compound & space group & theory & result \\
\hline
VNbN$_2$ & P6$_3$/mmc & PET-OMat-S (machine-learned potential) & unit cell volume 78.96 Å³; number of atoms in the cell 8; volume per atom 9.870 Å³ \\
CaAg$_2$SnGe & Cmcm & PET-OMat-S (machine-learned potential) & unit cell volume (Z = 4) 464.5 Å³; volume per atom 23.22 Å³ \\
Ta3NbC4 & Cmmm & DFT (PBEsol) & unit cell volume (16 atoms) 175.5 Å³; volume per atom 10.97 Å³ \\
MgBe$_2$Zn$_2$Se$_5$ & R3m & DFT (PBEsol) & unit cell volume (hexagonal axes) 624.7 Å³; number of formula units Z 3 \\
Al$_{23}$VTe$_{13}$S$_{23}$ & P1 & r2SCAN meta-GGA & unit cell volume 1575 Å³; number of atoms in the cell 60 \\
Mn$_6$AlGaN$_2$ & Fm$\bar{3}$m & PET-OMat-S (machine-learned potential) & unit cell volume 430.8 Å³; number of formula units Z 4; volume per atom 10.77 Å³ \\
Li2BaPd2 & I4/mmm & r2SCAN meta-GGA & unit cell volume (Z = 2) 214.4 Å³ \\
silver plumbite & C2/c & DFT (PBE) & unit cell volume (Z = 4) 374.2 Å³ \\
Ga$_2$TeSe & P$\bar{6}$m2 & r²SCAN+D3(BJ) & unit cell volume 439.2 Å³; number of formula units Z 4; volume per atom 27.45 Å³ \\
AlIn3SbAs3 & Pm & DFT (PBEsol) & unit cell volume 225.6 Å³; number of formula units Z 1 \\
alpha-lithium oxide & - & AM05 & unit cell volume (Z = 4) 98.27 Å³; volume per atom 8.189 Å³ \\
CoNiAl$_2$ & P4/mmm & EAM (force field) & unit cell volume (4 atoms) 52.75 Å³ \\